Simulation summary

Formula; Symmetry; Functional; Result
IrPSe; #31; r2SCAN meta-GGA; volume of the conventional unit cell (6 atoms) 102.4 Å³
Al5P2Sb3; #119; DFT-LDA; "volume of the conventional unit cell 494.9 Å³; number of atoms in the cell 20"
MnFeNi6; #123; r2SCAN meta-GGA; volume of the conventional unit cell (8 atoms) 88.16 Å³
Cd3Zn2SeS3Te; #8; r2SCAN meta-GGA; "volume of the conventional unit cell 502.5 Å³; number of atoms in the cell 20"
MgRhCuSn; #216; HSE06 hybrid DFT; "volume of the conventional unit cell 251.7 Å³; number of atoms in the cell 16; volume per atom 15.73 Å³"
Sc5Ni2Ge; #140; r2SCAN meta-GGA; "volume of the conventional unit cell 598.7 Å³; number of atoms in the cell 32; volume per atom 18.71 Å³"
Hg5Se2Te3; #166; GGA-PBE; "volume of the conventional unit cell (hexagonal axes, 30 atoms) 822.4 Å³; volume per atom 27.41 Å³"
Sr2Sb2O2Se3; #12; OFR2; "volume of the conventional unit cell (18 atoms) 418.4 Å³; volume per atom 23.24 Å³"
MoWO6; #38; GGA-PBEsol; "volume of the conventional unit cell 223.7 Å³; number of atoms in the cell 16; volume per atom 13.98 Å³"
TlAl4As3S2; #115; r²SCAN+rVV10; "volume of the conventional unit cell 229.5 Å³; number of atoms in the cell 10"
Rh; -; rSCAN; volume of the conventional unit cell (4 atoms) 54.96 Å³
SrZrO3; #161; MS-B86bl; volume of the conventional unit cell (hexagonal axes, Z = 6) 428.0 Å³
CaCd2SbBr3; P4/mmm; r2SCAN meta-GGA; "volume of the conventional unit cell 212.6 Å³; number of formula units Z 1; volume per atom 30.37 Å³"
In6PAs5; P3m1; DFT-LDA; "volume of the conventional unit cell 326.2 Å³; number of formula units Z 1"
SrMg2Ag2; I4/mmm; r2SCAN meta-GGA; "volume of the conventional unit cell (Z = 4) 503.8 Å³; volume per atom 25.19 Å³"
Y2NiB3; #47; r2SCAN meta-GGA; volume of the conventional unit cell (Z = 2) 161.0 Å³
TlPd2Se3; #164; r²SCAN+rVV10; volume of the conventional unit cell (Z = 2) 270.1 Å³
K3Zn2F7; I4/mmm; PET-MAD-S 1.6 (machine-learned potential); "volume of the conventional unit cell 345.5 Å³; number of formula units Z 2; volume per atom 14.39 Å³"
Ti2Tc3; #139; r2SCAN meta-GGA; "volume of the conventional unit cell 147.3 Å³; number of atoms in the cell 10"
rock-salt ZrC; -; r2SCAN meta-GGA; "volume of the conventional unit cell (Z = 4) 104.7 Å³; volume per atom 13.09 Å³"
Hf2PS2; #164; r2SCAN meta-GGA; volume of the conventional unit cell (5 atoms) 106.9 Å³
CsTlCdTiO4; I-4; BEEF-vdW; "volume of the conventional unit cell 325.9 Å³; number of formula units Z 2"
Lu2Si2O7; #12; r2SCAN meta-GGA; "volume of the conventional unit cell 277.5 Å³; number of formula units Z 2; volume per atom 12.61 Å³"
ZnWN2; #194; r2SCAN meta-GGA; volume of the conventional unit cell (Z = 2) 78.64 Å³